Computed values

At the LDA level, Al8Pb3In (P-3m1) shows a cell volume (12 atoms) of 247.7 Å³ and a volume per atom of 20.64 Å³. According to HSE06, Cu2NiBa (R3m) has a cell volume (hexagonal axes, 12 atoms) of 252.8 Å³ and a volume per atom of 21.06 Å³. According to PBE, NbTaTe5 (Pm) has a cell volume (Z = 1) of 253.1 Å³. At the r²SCAN+rVV10 level, SnCd2SiAsSb3 (P1) shows a cell volume (8 atoms) of 243.3 Å³.